Computed values

- monoclinic MgTe9 (C2, monoclinic): r2SCAN+rVV10 density ρ 5.87 g cm⁻³, decomposition energy (negative if stable) 48 meV/atom, cohesive energy (E_coh) 2.60 eV/atom
- cubic V3Si: DFT-r2SCAN density ρ 5.87 g cm⁻³, decomposition energy (negative if stable) -38 meV/atom, cohesive energy (E_coh) 5.18 eV/atom, total density of states (TDOS) at EF 1.21 per eV per atom; vs expt.: density = 5.7 g/cm³ (A15)
- a-Ge5S12Sb27Te56: r2SCAN+rVV10 (remark: a learned potential made the glass) density ρ 5.48 g cm⁻³
- LiNiN (P-6m2): DFT-PBEsol density ρ 3.56 g cm⁻³, decomposition energy (negative if stable) 242 meV/atom, total density of states (TDOS) at EF 0.54 per eV per atom
- triclinic MnZr15O32 (P1, triclinic): DFT-r2SCAN density ρ 5.99 g cm⁻³, decomposition energy (negative if stable) 44 meV/atom, cohesive energy (E_coh) 7.33 eV/atom
- ZnBeGe2N4 (Pc): DFT-r2SCAN density ρ 5.56 g cm⁻³, decomposition energy (negative if stable) 22 meV/atom, cohesive energy (E_coh) 4.53 eV/atom
- tetragonal MnNi5Al4 (P4/mmm, tetragonal): DFT-PBEsol density ρ 6.449 g cm⁻³, average distance from each atom to its closest neighbor 2.477 Å, unit-cell edge length a 2.866 Å, lattice parameter c 14.30 Å, avg. 1NN shell distance (Ni site) 2.569 Å
- monoclinic V2ZnSi3 (C2, monoclinic): DFT-r2SCAN density ρ 5.44 g cm⁻³, decomposition energy (negative if stable) 80 meV/atom, cohesive energy (E_coh) 4.47 eV/atom, total density of states (TDOS) at EF 0.55 per eV per atom
- monoclinic SmAl4C3N (Cm, monoclinic): DFT-r2SCAN density ρ 4.65 g cm⁻³, decomposition energy (negative if stable) 42 meV/atom
- rhombohedral BiB4N4 (R-3m, rhombohedral): vdW-DF3-opt2 density ρ 4.06 g cm⁻³, total density of states (TDOS) at EF 0.05 per eV per atom
- a-Ga15Ge37S42Sb6: a learned potential density ρ 3.970 g cm⁻³, atomic density (N) 41.152 atoms/nm³, mean number of nearest neighbours per atom 3.255
- monoclinic AuSbTe3 (P21/m, monoclinic): r2SCAN+rVV10 density ρ 8.36 g cm⁻³, decomposition energy (negative if stable) 56 meV/atom, cohesive energy (E_coh) 2.87 eV/atom, total density of states (TDOS) at EF 0.55 per eV per atom
- GeV4Se8 (I-4m2): DFT-r2SCAN density ρ 5.38 g cm⁻³, decomposition energy (negative if stable) 0 meV/atom, cohesive energy (E_coh) 4.14 eV/atom, total density of states (TDOS) at EF 0.39 per eV per atom; vs expt.: GeV4Se8 (cubic, F-43m): density = 5.787 g/cm³ (calculated from X-ray cell)
- orthorhombic Ir3Pt2P2 (Cmcm, orthorhombic): r2SCAN+rVV10 density ρ 16.84 g cm⁻³, decomposition energy (negative if stable) 3 meV/atom, cohesive energy (E_coh) 6.43 eV/atom, total density of states (TDOS) at EF 0.28 per eV per atom
- monoclinic Sr8RhAg2 (C2/m, monoclinic): r2SCAN+rVV10 density ρ 3.56 g cm⁻³
- a-Ga0.91Mg0.09O1.455: r2SCAN+rVV10 (remark: a learned potential made the glass) density ρ 5.04 g cm⁻³
- monoclinic SbAsSe3 (P21/c, monoclinic): r2SCAN+rVV10 density ρ 5.23 g cm⁻³, decomposition energy (negative if stable) 19 meV/atom, cohesive energy (E_coh) 2.99 eV/atom
- orthorhombic Sr4Ni3As (Pmm2, orthorhombic): DFT-r2SCAN density ρ 4.732 g cm⁻³, average distance from each atom to its closest neighbor 2.676 Å, unit-cell edge length a 4.272 Å, b lattice parameter 4.543 Å, lattice parameter c 10.88 Å, ⟨d⟩ from the As site to its 2 NNs 2.345 Å
- cubic NdNi4Ag (F-43m, cubic): DFT-PBEsol density ρ 9.771 g cm⁻³, average distance from each atom to its closest neighbor 2.576 Å
- a-As19Se47Te34: r2SCAN+rVV10 (remark: a learned potential made the glass) density ρ 4.92 g cm⁻³
- a-Hf0.79Lu0.21OxNy (N/(N+O) = 0.5): r2SCAN+rVV10 (remark: a learned potential made the glass) density ρ 9.933 g cm⁻³, E-modulus 147 GPa, ⟨CN_cation⟩ 5.75, bond length averaged over all bonds 2.162 Å, formation energy -2.69 eV/atom
- hexagonal Nb2Al2C (P63/mmc, hexagonal): DFT-r2SCAN density ρ 5.26 g cm⁻³, cohesive energy (E_coh) 5.94 eV/atom, total density of states (TDOS) at EF 0.345 per eV per atom
- rhombohedral LaCuPO (R-3m, rhombohedral): DFT-r2SCAN density ρ 5.903 g cm⁻³, average distance from each atom to its closest neighbor 2.335 Å, unit-cell edge length a 3.930 Å, lattice parameter c 31.48 Å, ⟨d⟩ from the Cu site to its 4 NNs 2.344 Å
- orthorhombic Sr3HfO5 (Pmc21, orthorhombic): DFT-r2SCAN density ρ 6.00 g cm⁻³, decomposition energy (negative if stable) 59 meV/atom, cohesive energy (E_coh) 6.18 eV/atom